1. BaPt2P3 (P2_1/c): r2SCAN+rVV10 unit cell volume 537.1 Å³, number of formula units Z 4